Calculated properties

r2SCAN predicts that Ir₂VMg in P4/mmm has a ⟨q_Bader⟩(Mg) of 1.61 e, a ⟨q_Bader⟩(V) of 1.34 e and a ⟨q_Bader⟩(Ir) of -1.47 e.
r2SCAN predicts that Sn₂Ca₆ON in Fm3̄m has a density of states at the Fermi level of 0.47 per eV per atom.